Simulation summary

We ran r²SCAN+rVV10 on Zr6HgCd in P4/mmm, tetragonal and found that its unit cell volume is 178.0 Å³, its number of atoms in the cell is 8 and its volume per atom is 22.25 Å³. We ran r²SCAN+U on Rb2PbPuBr8 in P2/m, monoclinic and found that its unit cell volume (Z = 1) is 496.8 Å³ and its volume per atom is 41.40 Å³. When Sn3SiO8 in P2/m, monoclinic is calculated with PBEsol, the unit cell volume is 132.9 Å³ and the number of formula units Z is 1. We ran HSE06 on AgCdHgAlTe4 in I-4, tetragonal and found that its unit cell volume is 528.4 Å³ and its number of formula units Z is 2. When ZnInSbSe in R3m, rhombohedral is calculated with HSE06+D3, the unit cell volume (hexagonal axes, Z = 3) is 337.0 Å³. We ran PBEsol on C40 vanadium disilicide and found that its unit cell volume is 112.0 Å³ and its number of atoms in the cell is 9. We ran PET-OMAD-S (machine-learned potential) on Cd2Zn2STe3 in P3m1, trigonal and found that its unit cell volume (8 atoms) is 230.0 Å³. We ran HSE06 on Zn5BeSe4Br4 in P222, orthorhombic and found that its unit cell volume (28 atoms) is 776.4 Å³.